| formula | symmetry | method | 400–700 nm absorption cross section per volume of a sphere in water in the small-particle limit [μm²/μm³] | 700–1350 nm absorption cross section per volume of a sphere in water in the small-particle limit [μm²/μm³] |
|---|---|---|---|---|
| hexagonal ScRh₆As₄ | P6̄m2 | r²SCAN | 12 | 4.6 |
| tetragonal TaMn₂Pt | P4/mmm | r²SCAN | 10 | 3.6 |
| Ti2Pd9Sn | P4/mmm | r²SCAN | 9.3 | 2.3 |
| LaAu5Ge2 | Immm | r²SCAN | 17 | 5.9 |
| tetragonal Y₂Ir₄InSi₃ | P4̄m2 | r²SCAN | 17 | 5.8 |
| SrLa3Co | Cmmm | r²SCAN | 20 | 6.4 |
| YZnSi | P63/mmc | r²SCAN | 15 | 7.0 |
| orthorhombic Er₂Ni₃Si₅ | Ibam | r²SCAN | 13 | 5.8 |
| tetragonal ScFe₂BP | I4mm | r²SCAN | 16 | 5.2 |
| cubic HfZrCoIr | F4̄3m | r²SCAN | 12 | 7.0 |
| orthorhombic Zr₃Pd₄P₃ | Pnma | r²SCAN | 12 | 4.1 |
| orthorhombic Mg₃Hf₂In₃ | Pmmm | r²SCAN | 14 | 4.6 |
| tetragonal ZrPdPtAu | I4̄m2 | r²SCAN | 9.5 | 3.2 |
| Y2ScRh3 | Cmmm | r²SCAN | 23 | 6.3 |
| hexagonal TiPo | P6₃/mmc | r²SCAN | 11 | 7.5 |
| tetragonal W₂RuB₂ | P4/mnc | r²SCAN | 11 | 2.4 |
| tetragonal La₂Ni₃IrGe₄ | P4mm | r²SCAN | 21 | 6.8 |
| orthorhombic Ac₃As₂Se | Immm | r2SCAN+rVV10 | 7.6 | 17 |
| monoclinic Y₃HfZr₂N₆ | C2/m | r²SCAN | 42 | 4.2 |
| cubic PtCd₄ | Im3̄m | r²SCAN | 16 | 1.6 |
| YMg2ZrAu4 | P4/mmm | r²SCAN | 24 | 6.1 |
| SrAgZn2Al | Imm2 | r²SCAN | 23 | 3.8 |
| monoclinic Ba₂Zr₆O₁₃ | C2/m | r²SCAN | 4.9 | 14 |
| tetragonal La₂TiPt₃Si₄ | P4̄m2 | r²SCAN | 17 | 5.5 |
| Ti3SiCN | P-3m1 | r²SCAN | 16 | 4.2 |
| tetragonal LaNi₂BiAs | P4/nmm | r²SCAN | 17 | 7.1 |